{"compound": "In7GaTe4Se16", "space_group": "I-4, tetragonal", "method": "r2SCAN+rVV10", "compression modulus [GPa]": 26}
{"compound": "TlI3 (thallium iodide)", "space_group": "Pnma, orthorhombic", "method": "HSE12s", "theoretical Eg^dir [eV]": 2.622}
{"compound": "Cs3OAt", "space_group": "P63/mmc, hexagonal", "method": "r2SCAN+rVV10", "average net Bader charge per Cs atom [e]": 0.74, "average net Bader charge per O atom [e]": -1.43, "average net Bader charge per At atom [e]": -0.79}
{"compound": "Li4Y3US8 (lithium yttrium uranium sulfide)", "space_group": "R-3m, rhombohedral", "method": "r²SCAN", "volume [Å3/atom]": 20.7}